Computed values

## CaY2O4 [Fd-3m, #227]
r2SCAN results
thermal expansion contribution to the band gap temperature coefficient at 300 K: -0.11 meV/K
band gap shift due to zero-point lattice expansion: -3 meV
lattice-expansion term of the band-gap renormalisation at 300 K: -5 meV

## Ag2ZnSnS4 [I-4]
r2SCAN results
thermal expansion contribution to the band gap temperature coefficient at 300 K: -0.02 meV/K
band gap shift due to zero-point lattice expansion: -9 meV
lattice-expansion term of the band-gap renormalisation at 300 K: -11 meV

## AgIn5Te4Se4 [P-42m, #111]
r2SCAN results
remark: By 300 K the gap moves by over half of itself, which is too much for a theory of second order
fixed-lattice el-ph contribution to dE_g/dT at 300 K: -0.47 meV/K
electron-phonon zero-point renormalization of the band gap (fixed lattice): -51 meV
constant-volume vibrational band-gap renormalisation at 300 K: -166 meV

## Sc2Se3 [Fddd]
r2SCAN results
thermal expansion contribution to the band gap temperature coefficient at 300 K: 0.11 meV/K
band gap shift due to zero-point lattice expansion: 17 meV
lattice-expansion term of the band-gap renormalisation at 300 K: 41 meV

## Zr3O3N2 [Cmcm, #63]
r2SCAN results
thermal expansion contribution to the band gap temperature coefficient at 300 K: -0.02 meV/K
band gap shift due to zero-point lattice expansion: -9 meV
lattice-expansion term of the band-gap renormalisation at 300 K: -11 meV